Calculated properties

At the r2SCAN with spin–orbit coupling level, free holes in Ba1 O2 Pt1 [Cmcm] (remark: The undoped crystal's own electrons and holes change the coefficient by 10 μV/K or more up to 10¹⁸ per cm³ at 900 K, and the second set's often at heavier doping and lower temperature too. Those values hang on the gap, and on giving electrons and holes the same relaxation time. r2SCAN usually makes a gap too narrow. HSE06 gives these bands a gap of 1.85 eV) shows a highest power factor normalised by the relaxation time at room temperature of 43 ×10¹⁰ W/(m K² s), a highest power factor normalised by the relaxation time at 600 K of 59 ×10¹⁰ W/(m K² s) and a highest power factor normalised by the relaxation time at 900 K of 68 ×10¹⁰ W/(m K² s). According to HSE06 with spin–orbit coupling, free holes in Ni1 P1 [Pbca] has a highest power factor normalised by the relaxation time at 600 K of 0.066 ×10¹⁰ W/(m K² s) and a highest power factor normalised by the relaxation time at 900 K of 0.24 ×10¹⁰ W/(m K² s).